Simulation summary

SnHfCa<sub>2</sub>N<sub>4</sub> in P2/m, no. 10, temp. 300 K
functional: r²SCAN
median mean free path Λ of thermal energy carriers: 24 nm
median group velocity of heat-carrying phonons: 3.5 km/s
median lifetime of the phonons responsible for heat conduction: 7.1 ps

CaSnO3 in Pnma, at 600 K
functional: r²SCAN
median mean free path Λ of thermal energy carriers: 13 nm
median group velocity of heat-carrying phonons: 3.6 km/s
median lifetime of the phonons responsible for heat conduction: 3.8 ps

Ca<sub>4</sub>Se<sub>3</sub>S in P2/c, no. 13, temp. 300 K
functional: r2SCAN+rVV10
median mean free path Λ of thermal energy carriers: 55 nm
median group velocity of heat-carrying phonons: 2.7 km/s
median lifetime of the phonons responsible for heat conduction: 21 ps

TiHf<sub>3</sub>Ba<sub>4</sub>O<sub>12</sub> in Amm2, no. 38, temp. 600 K
functional: r²SCAN
median mean free path Λ of thermal energy carriers: 5.1 nm
median group velocity of heat-carrying phonons: 2.7 km/s
median lifetime of the phonons responsible for heat conduction: 2.6 ps